| Crystal | Symmetry | System | Theory | Remark | Result |
|---|---|---|---|---|---|
| RbY(SeO4)2 | P-3m1 | - | r2SCAN shifted to the HSE06 gap | - | static refractive index n(0) 1.59; ε_inf 2.54; n(589 nm) 1.61; optical anisotropy Δn in the long-wavelength limit 0.027; birefringence Δn at 589 nm 0.027; Abbe number (ν_d) 54 |
| BiTi4S8 | F-43m, #216 | - | DFT-r2SCAN | - | local magnetic moment on Ti 0.59 μB |
| hexagonal BN(0001) covered by triclinic HfZrO4(101) [baddeleyite (-101)] | - | - | r2SCAN+rVV10 | - | work of separation (WoS) 0.44 J m⁻²; d_min (film–substrate) 1.54 Å; interface dipole (ID) -0.17 eV |
| VCoRhCu | F-43m, #216 | - | r2SCAN+SOC | - | orbital magnetic moment of cobalt with spins along the b axis 0.049 μB; m_orb(Co) for M ∥ a 0.047 μB |
| Ta4Co2N | Fd-3m, #227 | - | DFT-r2SCAN | - | g(E_F) 0.49 per eV per atom |
| K2LaNb5O15 | P4/mbm, #127 | -1.2% isotropic strain within the (001) plane | DD-PBE0 | - | calculated lowest direct bandgap 3.848 eV |
| anti-Ruddlesden–Popper Ca4Bi2O | - | lithium-on-calcium substitution, growth environment most conducive to this defect, lattice site 4c (0, 0.5, 0) | r2SCAN+rVV10 with HSE06 band edges | - | defect formation energy ΔH_D,q (q = 0, E_F = E_V) 0.72 eV; defect formation energy ΔH_D,q (q = -1, E_F = E_V) 0.72 eV |
| Hf2CrPt | P4/mmm, #123 | - | DFT-r2SCAN | - | density of states at the Fermi level with spin-orbit coupling 0.66 per eV per atom; spin-orbit-corrected cohesive energy E_coh 5.68 eV per atom |
| Ba2Ca2BiPO | I4mm, #107 | hole-type charge carriers | r2SCAN+SOC | The undoped crystal's own electrons and holes change the coefficient by 10 μV/K or more up to 10¹⁸ per cm³ at 300 K, up to 10¹⁹ at 600 K and up to 10¹⁹ at 900 K, and the second set's often at heavier doping and lower temperature too. Those values hang on the gap, and on giving electrons and holes the same relaxation time. r2SCAN usually makes a gap too narrow. HSE06 gives these bands a gap of 0.37 eV | Seebeck coefficient S at T = 300 K and doping concentration 1e+18 cm⁻³ 350 μV K⁻¹; Seebeck coefficient S at T = 300 K and doping concentration 1e+19 cm⁻³ 187 μV K⁻¹; Seebeck coefficient S at T = 300 K and doping concentration 1e+20 cm⁻³ 59 μV K⁻¹ |
| Na2Pb(BO3)2 | R-3, #148 | - | DFT-HSE06 | - | calculated E_g 3.18 eV |
| AgCuCdSiTe4 | I-4, #82 | aluminum-on-silicon substitution, at the chemical potential limit most favorable to the defect | r2SCAN+rVV10 with HSE06 band edges | - | energy of defect formation with the Fermi level at the gap centre 0.13 eV |
| Y2Au3ZnAl4 | P-4m2, #115 | - | DFT-r2SCAN | - | elastic constant C11 167 GPa; elastic constant C12 57.2 GPa; elastic constant C13 91.5 GPa; elastic constant C33 152 GPa; elastic constant C44 44.2 GPa; elastic constant C66 39.4 GPa |
| HfCu3Si2 | C2/m | - | DFT-r2SCAN | - | V_zz at the Hf nucleus 7.72 ×10²¹ V/m²; asymmetry parameter η of the Hf EFG tensor 0.34; magnitude of the Hf quadrupole coupling constant 629 MHz; Hf NQR frequency ν_NQR (highest line) 133 MHz |
| CrMo3C2N2 | P3m1, #156 | - | DFT-PBEsol | without LO-TO splitting | highest optical phonon frequency at Γ 718 cm-1 |
| AuO | P21/c, #14 | - | DFT-r2SCAN | - | formation energy -0.11 eV per atom |
| Rb3AgI2 | I4/mmm | - | r2SCAN+rVV10 | - | n-type DOS effective mass 2.2 m0; effective density of states in the conduction band at 300 K 8e+19 cm⁻³; splitting between the lowest and second-lowest conduction bands 0.93 eV; hole effective mass 3.7 m0; m_h* (DOS) 11 m0; VB effective density of states at 300 K 9e+20 cm⁻³ |